{"compound": "orthorhombic ScPdGa", "space_group": "Pnma, #62", "method": "r²SCAN", "shear modulus μ [GPa]": 36, "elastic modulus [GPa]": 97}
{"compound": "YCu2GaAl", "space_group": "P4/nmm", "method": "r²SCAN", "shear modulus μ [GPa]": 44.0, "elastic modulus [GPa]": 116, "Poisson's ratio ν": 0.32, "mass density [g/cm^3]": 6.14, "B [GPa]": 105, "universal anisotropy index A^U": 0.50}
{"compound": "Sr2Ag2AsP", "space_group": "P-6m2", "method": "r²SCAN", "shear modulus μ [GPa]": 37.0, "elastic modulus [GPa]": 91.6, "Poisson's ratio ν": 0.24, "mass density [g/cm^3]": 5.70, "B [GPa]": 55.3, "universal anisotropy index A^U": 0.34}
{"compound": "orthorhombic Zr2Ga2Al", "space_group": "Fdd2, #43", "method": "r²SCAN", "shear modulus μ [GPa]": 79.0, "elastic modulus [GPa]": 195, "Poisson's ratio ν": 0.23, "mass density [g/cm^3]": 6.41, "B [GPa]": 122, "universal anisotropy index A^U": 0.07}
{"compound": "tetragonal Ca2Ni4GeP3", "space_group": "P-4m2, #115", "method": "r²SCAN", "shear modulus μ [GPa]": 58.4, "elastic modulus [GPa]": 151, "Poisson's ratio ν": 0.30, "mass density [g/cm^3]": 5.45, "B [GPa]": 123, "universal anisotropy index A^U": 0.22}
{"compound": "monoclinic ZrMo2O8", "space_group": "C2/m, #12", "method": "r2SCAN+rVV10", "shear modulus μ [GPa]": 28, "elastic modulus [GPa]": 64}
{"compound": "orthorhombic Au3As", "space_group": "Pmmn, #59", "method": "r²SCAN", "shear modulus μ [GPa]": 18.9, "elastic modulus [GPa]": 52.3, "Poisson's ratio ν": 0.38, "mass density [g/cm^3]": 14.1, "B [GPa]": 66.8, "universal anisotropy index A^U": 5.9}
{"compound": "monoclinic ordered AgGa0.75Al0.25", "space_group": "C2/m, #12", "method": "r²SCAN", "shear modulus μ [GPa]": 15.5, "elastic modulus [GPa]": 44.0, "Poisson's ratio ν": 0.42, "mass density [g/cm^3]": 8.20, "B [GPa]": 85.1, "universal anisotropy index A^U": 6.5}
{"compound": "tetragonal Nb16N17", "space_group": "I-4m2, #119", "method": "PBEsol", "shear modulus μ [GPa]": 219, "elastic modulus [GPa]": 541}
{"compound": "D022 HfAl3", "method": "r²SCAN", "shear modulus μ [GPa]": 93.7, "elastic modulus [GPa]": 221, "Poisson's ratio ν": 0.18, "mass density [g/cm^3]": 6.33, "B [GPa]": 114, "universal anisotropy index A^U": 0.48}
{"compound": "Zr4PdN2", "space_group": "Cmcm", "method": "r²SCAN", "shear modulus μ [GPa]": 98.4, "elastic modulus [GPa]": 251, "Poisson's ratio ν": 0.27, "mass density [g/cm^3]": 7.54, "B [GPa]": 186, "universal anisotropy index A^U": 0.09}
{"compound": "orthorhombic Sr3Ag2Al9", "space_group": "Immm, #71", "method": "r²SCAN", "shear modulus μ [GPa]": 47.3, "elastic modulus [GPa]": 112, "Poisson's ratio ν": 0.19, "mass density [g/cm^3]": 3.96, "B [GPa]": 59.5, "universal anisotropy index A^U": 0.27}
{"compound": "tetragonal Li2BeGeS4", "space_group": "I-4, #82", "method": "r²SCAN", "shear modulus μ [GPa]": 27.0, "elastic modulus [GPa]": 68.9, "Poisson's ratio ν": 0.28, "mass density [g/cm^3]": 2.53, "B [GPa]": 51.6, "universal anisotropy index A^U": 1.3}
{"compound": "Be5NiO4", "space_group": "P-4m2", "method": "r²SCAN", "shear modulus μ [GPa]": 110, "elastic modulus [GPa]": 277}
{"compound": "monoclinic Y4PtTe2S", "space_group": "P2/m, #10", "method": "r2SCAN+rVV10", "shear modulus μ [GPa]": 37.5, "elastic modulus [GPa]": 95.4, "Poisson's ratio ν": 0.27, "mass density [g/cm^3]": 6.66, "B [GPa]": 69.5, "universal anisotropy index A^U": 0.84}
{"compound": "In2SeS", "space_group": "R3m", "method": "r²SCAN", "shear modulus μ [GPa]": 12, "elastic modulus [GPa]": 31}
{"compound": "GeO2", "space_group": "Pa-3", "method": "r²SCAN", "shear modulus μ [GPa]": 171, "elastic modulus [GPa]": 426, "observed": "GeO2 (amorphous): shear modulus 18.7 GPa (glass, listed for glass transition range), Young's modulus 43 GPa"}
{"compound": "monoclinic ZnH2Se2O8", "space_group": "P21/c, #14", "method": "r²SCAN", "shear modulus μ [GPa]": 20.4, "elastic modulus [GPa]": 51.6, "Poisson's ratio ν": 0.27, "mass density [g/cm^3]": 3.70, "B [GPa]": 31.8, "universal anisotropy index A^U": 0.83}
{"compound": "triclinic BaCa2AgF8", "space_group": "P-1, #2", "method": "r²SCAN", "shear modulus μ [GPa]": 25.7, "elastic modulus [GPa]": 67.4, "Poisson's ratio ν": 0.31, "mass density [g/cm^3]": 4.34, "B [GPa]": 58.4, "universal anisotropy index A^U": 0.59}
{"compound": "hexagonal YNi4Cu", "space_group": "P-6m2, #187", "method": "r²SCAN", "shear modulus μ [GPa]": 73.1, "elastic modulus [GPa]": 190, "Poisson's ratio ν": 0.30, "mass density [g/cm^3]": 7.97, "B [GPa]": 156, "universal anisotropy index A^U": 0.08}
{"compound": "rhombohedral ordered Zr0.75Ti0.25Sb", "space_group": "R3, #146", "method": "r²SCAN", "shear modulus μ [GPa]": 59.0, "elastic modulus [GPa]": 150, "Poisson's ratio ν": 0.27, "mass density [g/cm^3]": 7.59, "B [GPa]": 109, "universal anisotropy index A^U": 0.23}
{"compound": "tetragonal V2Fe4BeSi", "space_group": "P4/mmm, #123", "method": "r²SCAN", "shear modulus μ [GPa]": 172, "elastic modulus [GPa]": 425}
{"compound": "thiospinel MgCr2S4", "method": "r²SCAN", "shear modulus μ [GPa]": 35.8, "elastic modulus [GPa]": 94.6, "Poisson's ratio ν": 0.32, "mass density [g/cm^3]": 3.23, "B [GPa]": 88.4, "universal anisotropy index A^U": 0.72}
{"compound": "tetragonal La2Ir4Sn3Ge", "space_group": "P-4m2, #115", "method": "r²SCAN", "shear modulus μ [GPa]": 38.8, "elastic modulus [GPa]": 107, "Poisson's ratio ν": 0.37, "mass density [g/cm^3]": 11.5, "B [GPa]": 141, "universal anisotropy index A^U": 0.03}